Simulation summary

With the Boltzmann equation for a metal (r2SCAN, scaled by Ziman's formula, with PBEsol's spin-orbit correction), we obtain for TaZnGa2 (P4/mmm) (spin-orbit: if heavy) a r2SCAN Ziman electron-phonon resistivity at 77 K, SOC-corrected where applicable of 5.19 μΩ-cm.